r2SCAN predicts that PbSnF6 (space group R-3) has a tin 5p occupation number per atom of 0.7, a VBM-referenced center of mass of the occupied Sn 5p partial DOS of -3.83 eV, a fluorine 2p occupation number per atom of 5.6 and a VBM-referenced center of mass of the occupied F 2p partial DOS of -2.42 eV.
r2SCAN gives LaYAg2Pb2 (space group P3m1) a heat of formation of -0.57 eV atom⁻¹.
r2SCAN gives Ag2AlBSe4 (space group I-4) an effective mass of electrons of 0.17 mₑ.
r2SCAN predicts that FeCo5Ga2 (space group P4/mmm) has a heat of formation of -0.18 eV atom⁻¹.
DD-RSH-CAM gives Si_As in ZnAs2 (space group P43212) (8b site (0.17, 0.69, 0.45)) (remark: further charges may be stable) an acceptor level (0/-1) above E_v of 0.57 eV and an acceptor level (0/-1) below E_c of 1.16 eV.
Experimentally, Sm2CuO4 (I4/mmm) has an optical gap of 1.2 eV. r2SCAN predicts that T′-Sm2CuO4 (space group I4/mmm) (remark: 4f levels left out) has a computed bandgap energy of 0.29 eV.
r2SCAN+rVV10 predicts that KInCl3 (space group P-3) has a mean atomic volume of 28.9 A^3/atom.
r2SCAN+rVV10 gives C20H20Cl4CuN14 (space group P-1) a computed bandgap energy of 1.44 eV.
HSE06 gives LiMnFeF6 (space group P321) a maximum absolute local magnetic moment on Mn (atomic-sphere integration) of 4.23 μB and a maximum absolute local magnetic moment on Fe (atomic-sphere integration) of 4.12 μB.
r2SCAN with HSE06 band edges gives O_i in DyMoO4Cl (space group C2/m) (remark: 4f levels left out) a double donor level (+2/+1) above E_v of 0.54 eV, a double donor level (+2/+1) below E_c of 3.26 eV, a donor level (+1/0) above E_v of 0.91 eV, a donor level (+1/0) below E_c of 2.89 eV, a transition level (0/-2) above E_v of 1.91 eV and a transition level (0/-2) below E_c of 1.89 eV.
r2SCAN+rVV10 gives C9H24Cl2N2O (space group P-1) a hole effective mass at 18° from the a axis of 7.5 mₑ and a hole effective mass at 19° from the normal to the ac plane of 15 mₑ.
r2SCAN predicts that MnAu6Sn (space group P4/mmm) has a heat of formation of -0.08 eV atom⁻¹.
r2SCAN+D3(BJ) predicts that HfPt2S2Se4 (space group C2/m) has a directional harmonic mean hole mass ⟨1/m_h*⟩⁻¹ of 0.847 mₑ.
PET-OMAD-S (machine-learned potential) gives ordered Cd0.5Zn0.5Se0.75Te0.25 (space group Pm) a min. optical phonon freq. at Γ (imag. as negative) of 32.26 1/cm.
r2SCAN+U gives a (10-11)-oriented 9R-BaMnO3 surface (space group R-3m) (top layer a half layer of BaO, then Ba) an O surface-atom displacement along the outward normal, referenced to the slab center of -0.21 Å and a Ba surface-atom displacement along the outward normal, referenced to the slab center of -0.25 Å.
r2SCAN+rVV10 predicts that Y6RhBr10 (space group P-1) has a mean atomic volume of 30.7 A^3/atom.
a dielectric-dependent hybrid + SOC gives LaAl0.75Sc0.25O3/SrTi0.25Ge0.75O3 on SrTi0.25Ge0.75O3(001) a band offset VBM(LaAl0.75Sc0.25O3) − VBM(SrTi0.25Ge0.75O3) of -0.038 eV, a computed energy gap of LaAl0.75Sc0.25O3 of 5.736 eV and a computed energy gap of SrTi0.25Ge0.75O3 of 4.438 eV.
MACE-MPA-0 (machine-learned potential) predicts that v_Ni (q = 0) in PdNi3GeSi3 (space group R3) (32-atom supercell, elemental reference states) has a formation energy E_f of 0.98 eV.
r2SCAN gives LaCoN3 (space group P-1) a VB1–VB2 splitting in the spin channel of the VBM of 0.03 eV.
HSE06 gives C19H15F3N2 (space group P-1) a computed direct band gap of 3.59 eV and a computed SOC-corrected band gap of 3.54 eV.
r2SCAN gives stannite-type Cu2ZnGeSe4 (sheared by +3.6% between the [001] and [100] axes) a min. optical phonon freq. at Γ (imag. as negative) of 62.20 1/cm.
r2SCAN+rVV10 gives Mg(BC4N4)2·6H2O (space group P-1) a distance to the convex hull of 357 meV atom⁻¹, an E_coh per atom of 4.80 eV atom⁻¹ and a crystal density of 1.40 g cm⁻³.
r2SCAN predicts that La3AuZn2 (space group P4/mmm) has a worst-axis ρ_0λ of 22.0 ×10⁻¹⁶ Ω m².
AM05 predicts that AcCuTeO6 (space group P312) has a mean atomic volume of 13.9 A^3/atom.
r2SCAN+rVV10 gives the tantalum(100)/single-layer bismuth selenide contact (remark: the sheet didn't stay whole) an unrelaxed W_sep of 5.02 J m⁻², an interface distance d of 1.68 Å, a contact work function of 3.85 eV and a ΔE_vac on adding the sheet of 1.15 eV.
r2SCAN predicts that a (101)-oriented CuPdS2 surface (space group P42/mmc) has a surface energy γ of 0.60 J m⁻².
r2SCAN with HSE06 band edges gives V on Zn's site in ZnWO3F2 (space group Cmcm) a full width at half maximum of the emission band at 300 K for hole capture at charge +1 of 0.75 eV.
MS1 predicts that HfTi2Si6 (space group C222) has a DOS near E_F (about ±0.2 eV) of 0.383 states/eV per atom.
r2SCAN gives Ta2BS (space group P63/mmc) a bare Drude plasma energy of 5.24 eV, a lowest principal unscreened plasma frequency of 4.29 eV, an energy of the lowest plasmon mode of 22.40 eV, a plasmonic quality factor −ε_1/ε_2 at 633 nm of 0.20, a solar absorptivity of the opaque material of 43 % and a T_vis of a 10 nm film of 36 %.
r2SCAN+rVV10 with HSE06 band edges gives Se_I in ReI3 (space group P21/m) (Wyckoff 2e, x = 0.46, y = 0.25, z = 0.56) a ZPL for capture of a valence-band hole (initial charge state -1) of 0.94 eV, an E_rel (h⁺ capture at q = -1) of 0.06 eV, an emission peak energy for radiative hole capture in charge state -1 of 0.88 eV and a full width at half maximum of the emission band at 300 K for hole capture at charge -1 of 0.13 eV.
r2SCAN predicts that LaMn6Sn4Ge2 (space group P6/mmm) has a DOS at the Fermi level of 0.65 per eV per atom.
r2SCAN predicts that Sr5Ti2N6 (space group C2/c) has a V_zz at the Ti nucleus of 6.55 ×10²¹ V/m², a titanium electric field gradient (EFG) asymmetry parameter of 0.32, an abs(C_Q) for Ti of 39.1 MHz and a frequency of the uppermost Ti NQR line of 8.30 MHz.